| Compound | Symmetry | Case | Theory | Remark | Result | experimental value |
|---|---|---|---|---|---|---|
| Cs₂LaPuSe₄ | P2/m, No. 10 | - | r²SCAN+rVV10 | - | fully spin-polarised energy range at the top of the valence band 1.15 eV; opposite-spin conduction band edge above the CBM 0.71 eV | - |
| FeIrGa | P6̄2m, No. 189 | - | DFT-r2SCAN | - | real part ε_1 of the complex permittivity for 633 nm light 0.35; ε″(633 nm) 26 | - |
| EuInN | P4/nmm, No. 129 | - | DFT-r2SCAN | - | CIE L* 76; CIELAB red-green coordinate a* 2; CIELAB b* (+ yellow, − blue) 17; C*_ab 17 | - |
| Zr2CrNiIr2Al2 | P-4m2 | - | DFT-r2SCAN | - | principal component of the electric field gradient at the zirconium site -2.59 ×10²¹ V/m²; asymmetry parameter of the electric field gradient at Zr 0.18; Zr quadrupolar coupling constant C_Q (absolute value) 11.0 MHz; highest-frequency Zr NQR line 3.28 MHz; principal component of the electric field gradient at the chromium site 0.52 ×10²¹ V/m²; asymmetry parameter of the electric field gradient at Cr 0.00 | - |
| CsIr(PO4)2 | C2/m | - | DFT-r2SCAN | - | splitting between the top valence band and the next same-spin band 0.10 eV | - |
| TiVGe | I4/mmm, No. 139 | - | PBEsol+DMFT | - | max. long-lived d moment (PM state) 0.163 Bohr magnetons; largest instantaneous d-shell magnetic moment 1.851 Bohr magnetons; quasiparticle mass renormalisation 1.242 | - |
| Zr₂TiGeO₈ | I4̄2m, No. 121 | - | DFT-r2SCAN | - | E_form -3.08 eV atom⁻¹ | - |
| Cu₂TiSn | P6₃/mmc, No. 194 | - | DFT-r2SCAN | - | ε″ (interband, 3 eV) 13; ε″ (interband, 5 eV) 12 | - |
| Y₆FeAs₂ | P6̄2m, No. 189 | - | DFT (LDA) | without LO-TO splitting | maximum zone-center phonon frequency (no LO-TO splitting) 195 cm^-1 | - |
| Ba₃Sc₂O₇ | I4/mmm, No. 139 | - | DFT-r2SCAN | - | cell parameter a 4.179 Å; cell parameter along the c axis 21.68 Å; calculated density 5.385 g/cm³; mean nearest-neighbour distance 2.259 Å | - |
| Fe₂Co | Cmmm, No. 65 | - | DFT-PBEsol | - | lowest optical phonon frequency at Γ (imaginary shown as negative) 147.2 cm^-1 | - |
| CaNiO2 | R-3m | - | r²SCAN, at 300 K with vibrations | - | equilibrium volume at 300 K (r2SCAN + phonons) 11.20 Å³/atom | - |
| GaAl₃N₃As | P3m1, No. 156 | - | SCAN+rVV10 | - | electronic DOS in a window of about ±0.2 eV centered on the Fermi energy 0.100 states/eV per atom | - |
| Ra₄BaThNb₂O₁₂ | C2/m, No. 12 | non-spin-polarized | DFT-HSE06 | - | calculated density 8.02 g/cm³ | - |
| Ca₂Cu(PO₄)₂ | P1̄, No. 2 | - | r²SCAN+U | - | calculated E_g 2.50 eV | - |
| TaNb₆V | Cmmm, No. 65 | - | DFT-r2SCAN | - | mean Bader basin volume V_Bader of Ta 19.5 Å³; mean Bader basin volume V_Bader of Nb 17.9 Å³; mean Bader basin volume V_Bader of V 14.1 Å³ | - |
| CoPd₂Al₃ | P4/mmm, No. 123 | - | DFT-r2SCAN | - | E_form -0.76 eV atom⁻¹ | - |
| CsRb₃TeHI | Imm2, No. 44 | under +4.5% shear between [100] and [010] | DFT-HSE06 | - | calculated E_g 2.84 eV | - |
| Ti₄Ga₂AlGe₅ | I4̄m2, No. 119 | - | DFT-r2SCAN | - | principal component of the electric field gradient at the gallium site 8.44 ×10²¹ V/m²; asymmetry parameter of the electric field gradient at Ga 0.46; Ga quadrupolar coupling constant C_Q (absolute value) 34.9 MHz; highest-frequency Ga NQR line 18.0 MHz; principal component of the electric field gradient at the aluminum site -1.45 ×10²¹ V/m²; asymmetry parameter of the electric field gradient at Al 0.00 | - |
| LuScSi₂O₇ | C2/m, No. 12 | disordered solid solution | DFT-HSE06 | - | calculated band gap including spin-orbit coupling 6.39 eV; calculated minimum direct energy gap 6.65 eV; calculated bandgap bowing coefficient b 1.81 eV; optical bowing coefficient including spin–orbit interaction 1.99 eV | - |
| Pb₃O₄ | P2₁/c, No. 14 | - | DFT-HSE06 | - | calculated E_g 2.99 eV | Pb3O4 (P42/mbc): band gap = 2.1 eV (n-type) |
| CaCo2In9 | P6/mmm | - | DFT-r2SCAN | - | mean Bader basin volume V_Bader of Ca 18.9 Å³; mean Bader basin volume V_Bader of Co 15.2 Å³; mean Bader basin volume V_Bader of In 25.0 Å³ | - |
| Y2AgGe | P21/m | - | DFT-r2SCAN | - | plasma frequency ω_p 2.34 eV; root mean square (RMS) electron velocity on the Fermi surface 2.97 ×10⁵ m/s; resistivity–mean free path product (ρλ) 29.6 ×10⁻¹⁶ Ω m²; plasma frequency along the direction where it is lowest 2.03 eV; plasma frequency along the direction where it is highest 2.52 eV; resistivity–mean free path product along the best axis 24.2 ×10⁻¹⁶ Ω m² | - |
| C₁₀H₂₆Cl₂N₆NiO₈ | P1̄, No. 2 | - | r²SCAN+rVV10 shifted to the HSE06 gap | - | static index of refraction (electronic only) 1.66; ion-clamped dielectric constant 2.76; real refractive index (589 nm) 1.69; Δn (long-wavelength limit) 0.266; birefringence at 589 nm 0.295; V-number 35 | - |